{"compound": "Rb3VSe4", "space_group": "Pnma", "system": "(0 1 0) facet", "method": "r2SCAN+rVV10", "surface IP [eV]": 3.9}
{"compound": "SnVO(PO4)", "space_group": "P-1", "system": "(1 0 0) facet, outermost layer O, subsurface Sn, from the bulk band edges", "method": "HSE06", "surface IP [eV]": 5.2}
{"compound": "Rb8ZrMo6O24", "space_group": "C2/m", "system": "(110) surface, ending in O over Rb and 2 O, from the bulk band edges", "method": "HSE06", "surface IP [eV]": 7.7}
{"compound": "Rb3Sb2Br9", "space_group": "P-3m1", "system": "(10-10) facet, outermost layer a half layer of RbBr, subsurface 2 Br, from the bulk band edges", "method": "r2SCAN+rVV10", "surface IP [eV]": 5.4}
{"compound": "Hf2Pd2InBi", "space_group": "I-42d", "system": "(1 0 1) facet, outermost layer a half layer of Pd, subsurface HfBi, Pd and HfIn, from the bulk band edges", "method": "HSE06", "surface IP [eV]": 4.1}
{"compound": "BaLaBi2S6", "space_group": "P21/c", "system": "(0 0 1) facet, outermost layer Bi (out of BiS), subsurface S, S (out of BiS), Ba, S, LaS, S, Bi, S, S, Bi, S, LaS, S, Ba and BiS, from the bulk band edges", "method": "r2SCAN+rVV10", "surface IP [eV]": 4.0}
{"compound": "CsLa(SO4)2", "space_group": "P21/c", "system": "(1 0 -2) facet, outermost layer O, subsurface O, O and SO, from the bulk band edges", "method": "HSE06", "surface IP [eV]": 8.7}
{"compound": "FeNF2", "space_group": "C2/m", "system": "(4 0 -1) facet, outermost layer F, subsurface Fe, from the bulk band edges", "method": "HSE06", "surface IP [eV]": 6.2}
{"compound": "La6WO12", "space_group": "R-3", "system": "(21-34) surface, ending in 2 O over La6WO8, from the bulk band edges", "method": "HSE06", "surface IP [eV]": 5.7}
{"compound": "Al2Ge2O7", "space_group": "P21/c", "system": "(0 0 1) facet, outermost layer a half layer of O, subsurface O, from the bulk band edges", "method": "HSE06", "surface IP [eV]": 9.8}
{"compound": "Cu2AlBSe4", "space_group": "I-4", "system": "(1 0 1) facet, outermost layer Se, subsurface B, Se and Al, from the bulk band edges", "method": "r²SCAN", "surface IP [eV]": 5.4}
{"compound": "PdSe2O5", "space_group": "C2/c", "system": "(1 0 0) facet", "method": "r2SCAN+rVV10", "surface IP [eV]": 5.4}
{"compound": "Mg2ZnTe3", "space_group": "Cc", "system": "(0 1 0) facet, 13.4 Å thick", "method": "rev-vdW-DF2", "surface IP [eV]": 5.8}
{"compound": "Sr4NiO6", "space_group": "R-3c", "system": "(10-11) facet, outermost layer a half layer of Ni, subsurface O, from the bulk band edges", "method": "r2SCAN+U", "surface IP [eV]": 5.3}
{"compound": "α-NaAlO2", "system": "(10-14) facet", "method": "r²SCAN", "surface IP [eV]": 5.4}
{"compound": "Cs2GeBr6", "space_group": "Fm-3m", "system": "(111) surface, 12.3 Å film", "method": "r²SCAN", "surface IP [eV]": 6.3}
{"compound": "Rb2AgCl3", "space_group": "Pnma", "system": "(100) surface, ending in Rb over Cl (out of AgCl), Rb, Cl, Ag (out of AgCl) and Cl, from the bulk band edges", "method": "r2SCAN+rVV10", "surface IP [eV]": 4.4}
{"compound": "Ba3Sb2O", "space_group": "Pbam", "system": "(1 0 0) facet, outermost layer O, subsurface Ba, from the bulk band edges", "method": "HSE06", "surface IP [eV]": 2.0}
{"compound": "Cr2P5O16", "space_group": "P2/c", "system": "(1 0 0) facet, outermost layer a half layer of O, subsurface a half layer of O and O, from the bulk band edges", "method": "r²SCAN", "surface IP [eV]": 8.1}
{"compound": "Cd2TeS", "space_group": "R3m", "system": "(11-20) surface", "method": "r2SCAN+rVV10", "surface IP [eV]": 5.5}
{"compound": "RbKCaH4", "space_group": "I4mm", "system": "(1 0 0) facet, 11.0 Å thick", "method": "HSE06", "surface IP [eV]": 4.7}
{"compound": "BaLaCuTe3", "space_group": "Pnma", "system": "(1 0 1) facet", "method": "r²SCAN", "surface IP [eV]": 4.8}
{"compound": "LT-TiPtGe", "system": "(1 0 0) facet, outermost layer TiGe, subsurface Pt, from the bulk band edges", "method": "r²SCAN", "surface IP [eV]": 4.4}
{"compound": "BaSnF4", "space_group": "P4/nmm", "system": "(001) surface, ending in Sn over 2 F, from the bulk band edges", "method": "r2SCAN+rVV10", "surface IP [eV]": 6.0}